Calculated properties

- Li4CaB10O16(OH)4 (Pnc2), oxygen-site vacancy (V(O)), 4c site (0.39, 0.09, 0.06): DD-RSH-CAM (remark: further charges may be stable) transition level above valence band (+2/0) 5.16 eV, transition level below conduction band (+2/0) 4.46 eV
- aluminium nitride, hydrogen interstitial defect (H(i)): hybrid DFT (HSE06) transition level above valence band (+1/-1) 3.23 eV, transition level below conduction band (+1/-1) 2.37 eV
- CdGaAsS (R3m), hydrogen interstitial defect (H(i)): r2SCAN with HSE06 band edges transition level above valence band (+1/-1) 1.28 eV, transition level below conduction band (+1/-1) 0.11 eV
- chalcopyrite lithium aluminum ditelluride, lithium-site vacancy (V(Li)): hybrid DFT (HSE06) (remark: further charges may be stable) transition level above valence band (+1/0) 0.00 eV, transition level below conduction band (+1/0) 3.08 eV, transition level above valence band (0/-1) 0.38 eV, transition level below conduction band (0/-1) 2.70 eV
- Zn3Te2Se (Cc), interstitial Te: hybrid DFT (HSE06) transition level above valence band (+2/0) 0.40 eV, transition level below conduction band (+2/0) 1.82 eV
- BaAgSF (P4/nmm), K on Ba's site: r2SCAN with HSE06 band edges transition level above valence band (0/-1) 0.07 eV, transition level below conduction band (0/-1) 2.45 eV
- wurtzite-stannite copper cadmium germanium sulfide (Pmn21), substitutional lithium on the cadmium site (Li(Cd)): hybrid DFT (HSE06) transition level above valence band (0/-1) 0.09 eV, transition level below conduction band (0/-1) 1.59 eV
- Ca5Ga6O14 (Cmc21), interstitial oxygen (O(i)): r2SCAN with HSE06 band edges transition level above valence band (+2/+1) 0.57 eV, transition level below conduction band (+2/+1) 4.34 eV, transition level above valence band (+1/0) 1.36 eV, transition level below conduction band (+1/0) 3.55 eV, transition level above valence band (0/-1) 2.44 eV, transition level below conduction band (0/-1) 2.47 eV
- gamma-Ca2SiO4 (Pnma), F on O's site, site 4c at 0.04 0.25 0.7: hybrid DFT (HSE06) transition level above valence band (+1/-1) 4.52 eV, transition level below conduction band (+1/-1) 1.43 eV
- Cu2ZnSnSe3S (P1), substitutional aluminum on the zinc site (Al(Zn)): hybrid DFT (HSE06) transition level above valence band (+1/0) 0.91 eV, transition level below conduction band (+1/0) 0.00 eV
- Ga2TeSe4 (I4/m), interstitial H: DD-RSH-CAM transition level above valence band (+1/0) 1.48 eV, transition level below conduction band (+1/0) 0.82 eV, transition level above valence band (0/-1) 1.48 eV, transition level below conduction band (0/-1) 0.82 eV
- strontium dioxide (Pnma), substitutional fluorine on the oxygen site (F(O)), 4c site (0.37, 0.25, 0.57): r2SCAN with HSE06 band edges (remark: further charges may be stable) transition level above valence band (0/-1) 1.62 eV, transition level below conduction band (0/-1) 2.63 eV
- ZnGa2GeN4 (I-42m), Al on Zn's site: r2SCAN with HSE06 band edges transition level above valence band (+1/0) 2.96 eV, transition level below conduction band (+1/0) 0.03 eV
- Bi6TeO12 (R-3), interstitial tellurium (Te(i)): r2SCAN+rVV10 with HSE06 band edges (remark: further charges may be stable) transition level above valence band (+6/+4) 1.39 eV, transition level below conduction band (+6/+4) 2.13 eV, transition level above valence band (+4/+2) 1.66 eV, transition level below conduction band (+4/+2) 1.86 eV
- Al2SbAs (P-4m2), As on Al's site: hybrid DFT (HSE06) transition level above valence band (+2/+1) 0.34 eV, transition level below conduction band (+2/+1) 1.04 eV, transition level above valence band (+1/0) 0.75 eV, transition level below conduction band (+1/0) 0.63 eV
- samarium(III) iodate (P21/c), substitutional nitrogen on the oxygen site (N(O)), 4e (0.36, 0.66, 0.05): r2SCAN with HSE06 band edges (remark: 4f levels left out) transition level above valence band (+3/+2) 0.30 eV, transition level below conduction band (+3/+2) 4.69 eV, transition level above valence band (0/-1) 2.76 eV, transition level below conduction band (0/-1) 2.23 eV
- Sc3GaO6 (R-3), substitutional nickel on the scandium site (Ni(Sc)): hybrid DFT (HSE06) transition level above valence band (+3/+1) 0.44 eV, transition level below conduction band (+3/+1) 5.82 eV, transition level above valence band (+1/0) 0.89 eV, transition level below conduction band (+1/0) 5.38 eV, transition level above valence band (0/-1) 1.44 eV, transition level below conduction band (0/-1) 4.82 eV
- ordered Mg0.75Zn0.25S (P-43m), sulfur antisite on the zinc site (S(Zn)): r2SCAN with HSE06 band edges transition level above valence band (-1/-2) 2.70 eV, transition level below conduction band (-1/-2) 1.40 eV
- Cu2BeSnSe4 (I-4), Er on Cu's site, site 2a at 0 0 0: hybrid DFT (HSE06) (remark: further charges may be stable; 4f levels left out) transition level above valence band (+2/0) 0.83 eV, transition level below conduction band (+2/0) 0.37 eV
- amorphous O-Sr-Ti (20 at.% Sr and 20 at.% Ti, balance O), substitutional hydrogen on the oxygen site (H(O)), arithmetic mean over sites: hybrid DFT (HSE06) (remark: this method failed its lab check; a learned potential made the glass) transition level above valence band (+1/0) 3.92 eV, transition level below conduction band (+1/0) 0.89 eV
- GaAlN2 (P3m1), Mg on Ga's site: hybrid DFT (HSE06) (remark: further charges may be stable) transition level above valence band (0/-1) 0.48 eV, transition level below conduction band (0/-1) 3.74 eV
- delafossite CuRhO2, copper antisite on the rhodium site (Cu(Rh)): r2SCAN with HSE06 band edges transition level above valence band (-1/-2) 2.23 eV, transition level below conduction band (-1/-2) 0.02 eV
- Zn7P10 (Fdd2), substitutional nitrogen on the phosphorus site (N(P)), crystallographic site 16b, atomic coordinates (0.04, 0.44, 0.86): r2SCAN with HSE06 band edges transition level above valence band (0/-2) 2.02 eV, transition level below conduction band (0/-2) 0.09 eV
- ternary skutterudite Rh2Ge3Se3 (R-3), Sb on Se's site, site 18f at 0.02 0.19 0.33: r2SCAN with HSE06 band edges transition level above valence band (0/-1) 0.01 eV, transition level below conduction band (0/-1) 0.96 eV